{"compound": "Ce₄AsP₃", "space_group": "Pmmm, no. 47", "method": "r2SCAN+rVV10", "net magnetic moment [μB/formula unit]": 3.6}
{"compound": "Rb₇Mo₃O₁₃", "space_group": "P1̄, no. 2", "method": "r2SCAN+U", "remark": "the magnetic order is undecided", "net magnetic moment [μB/formula unit]": 1.00}
{"compound": "Nb₂CrSi₆", "space_group": "C222, no. 21", "method": "r²SCAN", "net magnetic moment [μB/formula unit]": 0.00}
{"compound": "MnFe₂SnC", "space_group": "C2/m, no. 12", "method": "r²SCAN", "net magnetic moment [μB/formula unit]": 0.00}